Computed values

According to r2SCAN, Na3AuIn2 (space group Fd-3m) has a superconducting gap Δ of 0.092 meV, a London penetration depth λ<sub>L</sub> of 90 nm, a coherence length of 590 nm, a γ (with electron-phonon mass enhancement) of 9.7 mJ/(K² mol of formula units), a N(E<sub>F</sub>) for both spins of 0.46 per eV per atom and a plasma energy ħω_p of 2.7 eV.